In$_{3}$GaP$_{3}$As (space group Amm2, orthorhombic) by HISS+SOC => atomic volume 24 Å3/atom
Ta$_{2}$HfC$_{2}$Si (space group I4mm, tetragonal) by HISS => atomic volume 14 Å3/atom
VAgAu (space group C2/m, monoclinic), 2/2 superlattice by PET-OMAD-S (machine-learned potential) => atomic volume 16 Å3/atom
Ni$_{4}$GeSi (space group P4mm, tetragonal) by DFT-HSE06 => atomic volume 12 Å3/atom